Computed values

2H beta-CuSCN, magnesium substitutional on copper (MgCu), atomic chemical potentials pinned by the products of host decomposition; r2SCAN with HSE06 band edges (remark: further charges may be stable); formation energy with Fermi level at valence band top (charge +1) 0.45 eV; formation energy with Fermi level at valence band top (charge -1) 3.00 eV